Fe6GaGe in P4/mmm by DFT (r2SCAN) => number of electrons in occupied 4s states per Ge atom 1.5, Ge 4s-band center vs. EF (occupied states) -9.97 eV, number of electrons in occupied 4p states per Ge atom 3.3, Ge 4p-band center vs. EF (occupied states) -4.67 eV
Hf2Bi in No. 12 by DFT (r2SCAN) => number of electrons in occupied 5d states per Hf atom 3.1, Hf 5d-band center vs. EF (occupied states) -2.00 eV, number of electrons in occupied 6s states per Bi atom 1.6, Bi 6s-band center vs. EF (occupied states) -11.87 eV, number of electrons in occupied 6p states per Bi atom 3.5, Bi 6p-band center vs. EF (occupied states) -3.63 eV
RbK3Cd2Pb2 in No. 6 by DFT (r2SCAN) => number of electrons in occupied 4p states per Rb atom 6.0, barycentre of the filled part of the Rb 4p band referenced to the valence band edge Ev -12.60 eV, number of electrons in occupied 3p states per K atom 6.0, barycentre of the filled part of the K 3p band referenced to the valence band edge Ev -15.47 eV, number of electrons in occupied 4d states per Cd atom 10, barycentre of the filled part of the Cd 4d band referenced to the valence band edge Ev -8.98 eV
Li3Cm(BO3)2 in No. 14 by DFT (r2SCAN) => number of electrons in occupied 2p states per O atom 5.0, barycentre of the filled part of the O 2p band referenced to the valence band edge Ev -3.17 eV
scottyite (BaCu2Si2O7) by r2SCAN+U => number of electrons in occupied 2p states per O atom 5.2, barycentre of the filled part of the O 2p band referenced to the valence band edge Ev -2.95 eV
Ba2AgAu3Bi4 in No. 115 by r2SCAN+rVV10 => number of electrons in occupied 5p states per Ba atom 6.0, Ba 5p-band center vs. EF (occupied states) -14.12 eV, number of electrons in occupied 4d states per Ag atom 9.9, Ag 4d-band center vs. EF (occupied states) -4.92 eV, number of electrons in occupied 5d states per Au atom 9.7, Au 5d-band center vs. EF (occupied states) -4.72 eV
C14H13N3O8 in No. 2 by r2SCAN+rVV10 => number of electrons in occupied 2p states per N atom 2.8, barycentre of the filled part of the N 2p band referenced to the valence band edge Ev -6.63 eV
K2Na2HgAs2 in No. 166 by r2SCAN+rVV10 => number of electrons in occupied 3p states per K atom 6.0, barycentre of the filled part of the K 3p band referenced to the valence band edge Ev -14.32 eV, number of electrons in occupied 5d states per Hg atom 9.9, barycentre of the filled part of the Hg 5d band referenced to the valence band edge Ev -7.04 eV, number of electrons in occupied 4s states per As atom 1.8, barycentre of the filled part of the As 4s band referenced to the valence band edge Ev -9.54 eV